At the r²SCAN+rVV10 level, MgCdSn2As4 in I-4 shows a root-mean-square displacement of Mg along one axis at 0 K of 0.061 Å, a root-mean-square displacement of Cd along one axis at 0 K of 0.047 Å, a root-mean-square displacement of Sn along one axis at 0 K of 0.040 Å and a root-mean-square displacement of As along one axis at 0 K of 0.044 Å.

At the DFT (r2SCAN) level, Co2NbGa in Fm-3m shows a root-mean-square displacement of Co along one axis at 0 K of 0.040 Å, a root-mean-square displacement of Nb along one axis at 0 K of 0.032 Å and a root-mean-square displacement of Ga along one axis at 0 K of 0.038 Å.

At the r²SCAN+U level, NiCoP4O12 (nickel cobalt cyclotetraphosphate) in C2/c shows a root-mean-square displacement of Ni along one axis at 0 K of 0.040 Å, a root-mean-square displacement of Co along one axis at 0 K of 0.042 Å, a root-mean-square displacement of P along one axis at 0 K of 0.040 Å and a root-mean-square displacement of O along one axis at 0 K of 0.060 Å.

At the DFT (r2SCAN) level, YInTeO6 in P-31c shows a root-mean-square displacement of Y along one axis at 0 K of 0.036 Å, a root-mean-square displacement of In along one axis at 0 K of 0.034 Å, a root-mean-square displacement of Te along one axis at 0 K of 0.028 Å and a root-mean-square displacement of O along one axis at 0 K of 0.055 Å.

According to DFT (r2SCAN), CaMg3O4 in Pmmm has a root-mean-square displacement of Ca along one axis at 0 K of 0.041 Å, a root-mean-square displacement of Mg along one axis at 0 K of 0.051 Å and a root-mean-square displacement of O along one axis at 0 K of 0.055 Å.

According to DFT (r2SCAN), Zr6Co23 in Fm-3m has a root-mean-square displacement of Zr along one axis at 0 K of 0.037 Å and a root-mean-square displacement of Co along one axis at 0 K of 0.039 Å.

At the DFT (r2SCAN) level, AgScF4 in P21/c shows a root-mean-square displacement of Ag along one axis at 0 K of 0.062 Å, a root-mean-square displacement of Sc along one axis at 0 K of 0.045 Å and a root-mean-square displacement of F along one axis at 0 K of 0.072 Å.

At the DFT (r2SCAN) level, GaAlO2 in R-3m shows a root-mean-square displacement of Ga along one axis at 0 K of 0.043 Å, a root-mean-square displacement of Al along one axis at 0 K of 0.041 Å and a root-mean-square displacement of O along one axis at 0 K of 0.048 Å.

At the r²SCAN+U level, CaNiP4O12 in C2/c shows a root-mean-square displacement of Ca along one axis at 0 K of 0.048 Å, a root-mean-square displacement of Ni along one axis at 0 K of 0.041 Å, a root-mean-square displacement of P along one axis at 0 K of 0.042 Å and a root-mean-square displacement of O along one axis at 0 K of 0.061 Å.

At the r²SCAN+rVV10 level, Tl2Hg2PdCl8 in C2/m shows a root-mean-square displacement of Tl along one axis at 0 K of 0.048 Å, a root-mean-square displacement of Hg along one axis at 0 K of 0.047 Å, a root-mean-square displacement of Pd along one axis at 0 K of 0.042 Å and a root-mean-square displacement of Cl along one axis at 0 K of 0.066 Å.

At the DFT (r2SCAN) level, SrTiN2 in P4/nmm shows a root-mean-square displacement of Sr along one axis at 0 K of 0.040 Å, a root-mean-square displacement of Ti along one axis at 0 K of 0.036 Å and a root-mean-square displacement of N along one axis at 0 K of 0.058 Å.

According to DFT (r2SCAN), CoCr2Se3S in Cm has a root-mean-square displacement of Co along one axis at 0 K of 0.049 Å, a root-mean-square displacement of Cr along one axis at 0 K of 0.042 Å, a root-mean-square displacement of Se along one axis at 0 K of 0.039 Å and a root-mean-square displacement of S along one axis at 0 K of 0.048 Å.

According to r²SCAN+U, 6H-perovskite Ba3CoSb2O9 has a root-mean-square displacement of Ba along one axis at 0 K of 0.038 Å, a root-mean-square displacement of Co along one axis at 0 K of 0.040 Å, a root-mean-square displacement of Sb along one axis at 0 K of 0.030 Å and a root-mean-square displacement of O along one axis at 0 K of 0.062 Å.

According to DFT (r2SCAN), AgScP2O7 in P21/c has a root-mean-square displacement of Ag along one axis at 0 K of 0.056 Å, a root-mean-square displacement of Sc along one axis at 0 K of 0.041 Å, a root-mean-square displacement of P along one axis at 0 K of 0.041 Å and a root-mean-square displacement of O along one axis at 0 K of 0.061 Å.

According to r²SCAN+rVV10, KNdTe4 in P4/nbm has a root-mean-square displacement of K along one axis at 0 K of 0.067 Å, a root-mean-square displacement of Nd along one axis at 0 K of 0.038 Å and a root-mean-square displacement of Te along one axis at 0 K of 0.042 Å.

At the DFT (r2SCAN) level, high-pressure δ-vanadium pentoxide shows a root-mean-square displacement of V along one axis at 0 K of 0.037 Å and a root-mean-square displacement of O along one axis at 0 K of 0.055 Å.